Br12Mn3W2 (C2/m) was studied in r²SCAN+U+rVV10, where its unit cell volume equals 1008 Å³ and its number of formula units Z equals 2.
Within rev-vdW-DF2, Tl2ClI (Amm2) is found to have a unit cell volume of 284.2 Å³ and a number of formula units Z of 2.